PBEsol+DMFT predicts that the rhodium antimonide RhSb (space group P63/mmc) has a Sommerfeld constant of 2.316 mJ/(mol K²).